Computed values

According to r2SCAN meta-GGA, Ca vacancy in CaF2 [Fm-3m] (remark: the host may rearrange around v_Ca(0)) has a (0/-) thermodynamic transition level above the valence band edge of 0.42 eV.

According to r2SCAN with HSE06 band edges, the O$_\text{i}$ defect in calcium scandate [Fd$\bar{3}$m, cubic] (remark: further charges may be stable) has a (+/0) thermodynamic transition level above the valence band edge of 0.85 eV and a (+/0) thermodynamic transition level below the conduction band edge of 4.72 eV.

At the HSE06 hybrid DFT level, Ca on Al's site next to Ge on Al's site in wurtzite AlN [P63mc] shows a (2+/+) thermodynamic transition level above the valence band edge of 0.10 eV, a (2+/+) thermodynamic transition level below the conduction band edge of 5.50 eV, a (+/0) thermodynamic transition level above the valence band edge of 0.66 eV, a (+/0) thermodynamic transition level below the conduction band edge of 4.94 eV, a (0/2-) thermodynamic transition level above the valence band edge of 5.14 eV and a (0/2-) thermodynamic transition level below the conduction band edge of 0.46 eV.

According to HSE06 hybrid DFT, the Br$_\text{S}$ defect in ZrP$_{2}$S$_{6}$ [P4$_{2}$/m, tetragonal] (Wyckoff position 8k (0.21, 0.31, 0.18)) has a (+/-) thermodynamic transition level above the valence band edge of 1.77 eV and a (+/-) thermodynamic transition level below the conduction band edge of 0.73 eV.

According to HSE06 hybrid DFT, the Ba$_\text{i}$ defect in barium nitride hydride [R$\bar{3}$m, rhombohedral] (remark: further charges may be stable) has a (2+/+) thermodynamic transition level above the valence band edge of 1.39 eV, a (2+/+) thermodynamic transition level below the conduction band edge of 0.59 eV, a (+/0) thermodynamic transition level above the valence band edge of 1.56 eV and a (+/0) thermodynamic transition level below the conduction band edge of 0.42 eV.

At the DD-RSH-CAM level, the Va$_\text{S}$ defect in MgAg$_{2}$SiSe$_{3}$S [Cm, monoclinic] shows a (2+/0) thermodynamic transition level above the valence band edge of 0.83 eV, a (2+/0) thermodynamic transition level below the conduction band edge of 1.60 eV, a (0/-) thermodynamic transition level above the valence band edge of 1.95 eV and a (0/-) thermodynamic transition level below the conduction band edge of 0.48 eV.

At the r2SCAN with HSE06 band edges level, the Li$_\text{Sr}$ defect in SrSnP$_{2}$O$_{8}$ [C2/c, monoclinic] (remark: further charges may be stable) shows a (0/-) thermodynamic transition level above the valence band edge of 1.65 eV and a (0/-) thermodynamic transition level below the conduction band edge of 4.17 eV.

At the r2SCAN+rVV10 with HSE06 band edges level, the Ga$_\text{Ge}$ defect in ordered GeTe$_{0.5}$Se$_{0.5}$ [R3m, rhombohedral] (site 3a: 0 0 0.17) shows a (0/-) thermodynamic transition level above the valence band edge of 0.01 eV and a (0/-) thermodynamic transition level below the conduction band edge of 0.44 eV.